Crystal; Space group; Method; off-diagonal fraction κOD/κL at 300 K from phonon Boltzmann transport at the HSE06 level [%]; max-to-min anisotropy ratio of the phonon thermal conductivity at 300 K from HSE06 BTE calculations; Lattice contribution to the thermal conductivity at 300 K, minimized over direction (Boltzmann equation, HSE06 hybrid functional) [W m⁻¹ K⁻¹]; Mean relative phonon linewidth at 300 K (BTE, HSE06) [%]; Average lattice thermal conductivity at 300 K from the Boltzmann transport equation (HSE06) [W m⁻¹ K⁻¹]; κl,avg (HSE06, T = 300 K, grain size 20 nm) [W m⁻¹ K⁻¹]
Ga4GeSb2Te; #121; Boltzmann equation in the hybrid HSE06; 0.70; 1.12; 12.02; 0.74; 12.99; 2.73